Calculated properties

compound & symmetry & functional & result \\
\hline
Mg2LaTaO6 & R-3 & SevenNet-l3i5+D3(BJ) (machine-learned potential) & unit cell volume (hexagonal axes, 30 atoms) 386.5 Å³ \\
TbThC & R3m & r²SCAN+D4 & unit cell volume (hexagonal axes) 215.2 Å³; number of formula units Z 3 \\
BaNi$_{2}$SbAs & I4mm & HSE06 & unit cell volume (Z = 2) 216.7 Å³ \\
Li$_{5}$Br$_{4}$F & R$\bar{3}$m & r2SCAN & unit cell volume (hexagonal axes) 539.0 Å³; number of atoms in the cell 30 \\